According to r2SCAN+SOC, cubic strontium yttrium ruthenate (Sr$_2$YRuO$_6$) (space group Fm$\bar{3}$m) has an orbital moments (spins along c, O) of 0.003 μB and an orbital moments (spins along a, O) of 0.003 μB. At the r2SCAN level, orthorhombic BaLaAg$_{10}$ (space group Pmmm) shows a daylight through a 10 nm film of 44 %, a width of hyperbolic range of 0.00 eV and a mean interband ε2 from 800 to 2500 nm of 33. At the HSE06 level, Be on Al's site next to a vacancy of As in zinc-blende AlAs (space group F-43m) (remark: the host may rearrange around Be_Al–v_As(-2); shallow levels aren't counted) shows a lowest stable charge of -2 e. At the PBEsol level, tetragonal Al$_2$Zr$_2$TeSe (space group P4mm) (ε$_{biax}$ = -1% in the (110) plane) shows a reflectance at 589 nm of 59.38 %, a refractive index at 589 nm of 2.779, an extinction coefficient at 589 nm of 3.617, a refractive index at 193 nm of 1.308 and an extinction coefficient at 193 nm of 2.572. According to PET-MAD-S 1.6+D3(BJ) (machine-learned potential), rhombohedral stannic sulfide (SnS$_2$) (space group R$\bar{3}$m) (ε$_{biax}$ = -1.6% in the (0001) plane) has a lowest optical phonon at the zone centre (negative if imaginary) of 22.00 cm⁻¹. According to r2SCAN, hexagonal Rb$_5$Hg$_3$F$_{12}$ (space group P$\bar{6}$2m) has a magnetisation of 0.030 T and a spin polarisation at Fermi level of -100 %. According to PBEsol, VZr2S3Se3 (space group P3m1) (remark: doubtful: it includes the strain energy of another functional's geometry) has a formation energy of -1.25 eV per atom. At the r2SCAN level, Mg6ZnAl2 (space group P-62m) shows a field gradient Vzz (Zn) of 3.21 ×10²¹ V/m², a field gradient's asymmetry (Zn) of 0.00, a quadrupole coupling size (Zn) of 9.46 MHz, a highest NQR line (Zn) of 2.84 MHz, a field gradient Vzz (Al) of 2.11 ×10²¹ V/m² and a field gradient's asymmetry (Al) of 0.00. At the PBEsol+DMFT level, tetragonal Ru$_8$Ge (space group I4/mmm) shows a largest lasting moment of a d shell in the paramagnet of 0.116 μB, a largest instantaneous moment of a d shell of 1.586 μB and a mass enhancement of the quasiparticles of 1.209. At the r2SCAN+U level, Tl2AgNpBr8 (space group P2/m) shows a site moments (Np) of 3.01 μB. According to r2SCAN, tetragonal ZrIn$_2$ (space group I4$_1$/amd) has a computed band gap of 0.00 eV. According to r2SCAN+U shifted to the HSE06 gap, trigonal CsKUCl$_6$ (space group P$\bar{3}$1c) has an onset of direct absorption at 1 per μm of 4.88 eV, a computed onset above band gap of 1.54 eV, an onset of direct absorption at 10 per μm of 4.96 eV, a direct absorption at 589 nm of 0.00 per μm and an efficiency of an ideal solar cell 0.5 μm thick by direct absorption of 0.1 %.